Calculated properties

compound & symmetry & functional & unit-cell volume (Z = 3) [Å³] & volume per atom [Å³] \\
\hline
hexagonal WHfN$_2$ & P$\bar{6}$ & PET-MAD-S 1.6 (machine-learned potential) & 138.6 & 11.55 \\